Calculations on rhombohedral HgZnSe₂ (R3m, rhombohedral) with M06-SX yield a volume of the conventional unit cell (hexagonal axes) of 310.7 Å³ and a number of atoms in the cell of 12. Calculations on monoclinic Si₂BP (Cc, monoclinic) with r²SCAN+rVV10 yield a volume of the conventional unit cell of 244.8 Å³, a number of atoms in the cell of 16 and a volume per atom of 15.30 Å³. Calculations on hexagonal InScO₃ (P6₃/mmc, hexagonal) with PBE yield a volume of the conventional unit cell of 132.3 Å³, a number of atoms in the cell of 10 and a volume per atom of 13.23 Å³. Calculations on orthorhombic Ba₅SeS₃Te (Imm2, orthorhombic) with PBEsol yield a volume of the conventional unit cell of 693.6 Å³, a number of formula units Z of 2 and a volume per atom of 34.68 Å³. With PBEsol, we obtain for monoclinic Ga₅N₂Sb₃ (C2, monoclinic) a volume of the conventional unit cell of 398.1 Å³ and a number of formula units Z of 2. With PET-MAD-S 1.6 (machine-learned potential), we obtain for hexagonal Ta₄AuC₂P (P6̄m2, hexagonal) a volume of the conventional unit cell (8 atoms) of 113.2 Å³ and a volume per atom of 14.14 Å³. Calculations on monoclinic Na₂PuSe₃ (C2/m, monoclinic) with r²SCAN+rVV10 yield a volume of the conventional unit cell of 612.5 Å³ and a number of formula units Z of 4. With r2SCAN, we obtain for monoclinic Ag₄In₄WO₄(SeO₄)₇ (Cm, monoclinic) a volume of the conventional unit cell of 1425 Å³, a number of formula units Z of 2 and a volume per atom of 14.84 Å³. Calculations on orthorhombic FeCoB (Fmmm, orthorhombic) with MACE-MPA-0 (machine-learned potential) yield a volume of the conventional unit cell (Z = 8) of 212.7 Å³ and a volume per atom of 8.863 Å³. Calculations on trigonal Th₂PI₂ (P3̄m1, trigonal) with r²SCAN+rVV10 yield a volume of the conventional unit cell of 165.1 Å³ and a number of formula units Z of 1. With PET-OMat-S (machine-learned potential), we obtain for orthorhombic Ga₃BP₃Bi (Amm2, orthorhombic) a volume of the conventional unit cell (Z = 2) of 336.1 Å³. With LDA, we obtain for rhombohedral Cs₄BeP₂ (R3̄m, rhombohedral) a volume of the conventional unit cell (hexagonal axes) of 766.0 Å³, a number of formula units Z of 3 and a volume per atom of 36.48 Å³. With LDA, we obtain for Al3GaAs2Sb2 (P3m1) a volume of the conventional unit cell (16 atoms) of 403.4 Å³ and a volume per atom of 25.21 Å³. With r2SCAN, we obtain for monoclinic Sr₄CdSi₇ (C2, monoclinic) a volume of the conventional unit cell of 565.0 Å³ and a number of atoms in the cell of 24. Calculations on hexagonal Ba₄CaTiNb₂O₁₂ (P6₃mc, hexagonal) with r2SCAN yield a volume of the conventional unit cell of 590.8 Å³, a number of atoms in the cell of 40 and a volume per atom of 14.77 Å³. Calculations on orthorhombic TaV₂Al₃B₃ (Cmcm, orthorhombic) with PBE yield a volume of the conventional unit cell (36 atoms) of 417.2 Å³.